Simulation summary

## P$_{2}$Sr$_{2}$Zn in Ibam, erbium dopant on a strontium site
r2SCAN+rVV10 with HSE06 band edges results
remark: 4f levels left out
(0/+) defect level above the top of the valence band: 1.37 eV
(0/+) defect level below the bottom of the conduction band: 0.03 eV

## Co$_{2}$Hf$_{3}$Si$_{3}$ in Cmcm
DFT-r2SCAN results
N(E$_{F}$) with SOC: 0.51 per eV per atom
cohesive energy with SOC: 5.98 eV/atom

## HfZrO4 in Pc, W on Hf's site next to interstitial H, an ordered alloy
DFT-HSE06 results
remark: some electrons of W_Hf–H_i(-3) may be the host's own; some electrons of W_Hf–H_i(-5) may be the host's own; W_Hf–H_i(-5) may not be converged; the host may rearrange around W_Hf–H_i(-5)
(5−/3−) defect level above the top of the valence band: 5.29 eV
(5−/3−) defect level below the bottom of the conduction band: 0.29 eV

## Hf6N5 in C2/m, dilute Cu solute
DFT-r2SCAN results
dilute heat of solution of Cu: 1.96 eV
solution energy of Cu at the solubility limit: 2.18 eV
lattice volume change per dissolved copper atom: 11.9 Å^3
heat of solution at saturation minus that from the element: 0.21 eV

## Hf$_{2}$N$_{4}$NbZr in P$\bar{6}$m2, (11$\bar{2}$0) surface plane, 4.6 Å thin film
DFT-HSE06 results
calculated band-gap energy: 0.0 eV

## PrPtSm in Pnma
DFT-r2SCAN results
ΔH$_{f}$: -0.9 eV/atom

## HgSb$_{2}$ in P$\bar{3}$m1
r2SCAN+rVV10 results
remark: metallic, and in good metals electrons carry most of the heat
electronic thermal conductivity at 300 K from the Wiedemann–Franz law (r2SCAN): 21 W/m·K
Pugh's ductility index (B/G): 1.93
speed of longitudinal sound waves: 2.54 km s⁻¹
S-wave velocity V$_{S}$: 1.41 km s⁻¹
average sound speed v$_{avg}$: 1.57 km s⁻¹
θ$_{Debye}$: 153 K
theoretical minimum κ$_{L}$: 0.32 W/m·K

## YAgSnSe3 in Cmcm
r2SCAN shifted to the HSE06 gap results
n$_{∞}$: 3.24
electronic contribution to the dielectric constant: 10.5
real part of the complex refractive index at 589 nm: 3.93
long-wavelength birefringence: 0.259
refractive-index anisotropy at 589 nm: 0.373
E$_{onset}$ (direct absorption, α = 1/μm): 2.26 eV

## M-type holmium tantalate, antisite holmium on the tantalum sublattice
r2SCAN with HSE06 band edges results
remark: further charges may be stable; 4f levels left out
(2−/−) defect level above the top of the valence band: 1.58 eV
(2−/−) defect level below the bottom of the conduction band: 4.13 eV

## Ag2Zn3 in Immm
DFT-r2SCAN results
zz component of the Ag electric-field-gradient tensor in its principal axis system: 1.33 ×10²¹ V/m²
Ag-site field-gradient asymmetry parameter: 0.23

## MoPt$_{4}$Ti in Pmmm
DFT-PBEsol results
ΔH$_{f}$: -0.7 eV/atom

## rhombohedral BaGeF$_{6}$ (01$\bar{1}$2) on cubic Ge (110)
r2SCAN+rVV10 results
work of separation: 0.471 J m-2
shortest distance across the interface: 2.15 Å
potential step due to the interface dipole: -0.386 eV

## MgSc$_{8}$ in Fmmm
DFT-r2SCAN results
(ρλ)_max (worst transport axis): 49.2 ×10⁻¹⁶ Ω m²
transport spin polarisation: 6 %

## Co$_{2}$SnTi in P6$_{3}$/mmc
DFT-r2SCAN results
calculated band-gap energy: 0.0 eV

## LaNbO4 in P2/c
DFT-r2SCAN results
K$_{0}$: 144 GPa
experiment: LaNbO4 (C2/c): bulk modulus 111 GPa

## C$_{8}$H$_{12}$N$_{2}$NiO$_{4}$S$_{2}$ in P2$_{1}$
r2SCAN+rVV10 results
n(N 2p) per atom summed over filled states: 3.7
N 2p-band center vs. VBM (occupied states): -6.09 eV
n(H 1s) per atom summed over filled states: 0.6
H 1s-band center vs. VBM (occupied states): -6.61 eV
n(Ni 3d) per atom summed over filled states: 8.3
Ni 3d-band center vs. VBM (occupied states): -1.58 eV

## HfNV$_{2}$ in P4/nmm
DFT-HSE06 results
density of states N(E) averaged over approximately E$_{F}$ ± 0.2 eV: 0.655 states/eV per atom

## AuCaGe$_{2}$Zn in I$\bar{4}$m2
DFT-r2SCAN results
volume per atom: 20 Å3/atom

## LaCd2HgSi in I4mm
DFT-r2SCAN results
remark: without LO-TO splitting
highest phonon wavenumber at q = 0 (without LO–TO splitting): 299 1/cm

## Cu$_{4}$Mo in I4/m
r2SCAN+rVV10 results
volume per atom: 12 Å3/atom

## iridium diphosphide in P2$_{1}$/c
DFT-r2SCAN results
dω/dP of the highest-frequency phonon: 3.1 cm-1/GPa
Grüneisen parameter γ$_{i}$ of the highest-wavenumber mode: 1.22
γ$_{min}$ for phonon modes with ω ≥ 50 cm-1: 0.7
K$_{0}$: 207 GPa

## BaS$_{3}$Sr$_{2}$ in Immm
N12 results
lowest ω$_{opt}$(Γ) (< 0 if imaginary): 85.17 1/cm

## gallium arsenide, selenium dopant on an arsenic site paired with a silicon dopant on an arsenic site
DFT-r2SCAN results
relative energy of the most stable configuration found at 5.67 Å separation (q = 0, closest pair set to zero): 0.08 eV

## Rb2Na3ReO6 in C2/m, Na on Rb's site
r2SCAN with HSE06 band edges results
emission FWHM at 300 K for electron capture in charge state +1: 0.74 eV